When ZnAlAsSe in R3m is calculated with DFT (r2SCAN), the heat capacity at constant volume (50 K) is 26.4 J/(mol K), the heat capacity at constant volume (100 K) is 56.0 J/(mol K), the heat capacity at constant volume (200 K) is 82.4 J/(mol K), the heat capacity at constant volume (298 K) is 91.2 J/(mol K), the heat capacity at constant volume (600 K) is 97.6 J/(mol K) and the heat capacity at constant volume (1000 K) is 98.8 J/(mol K).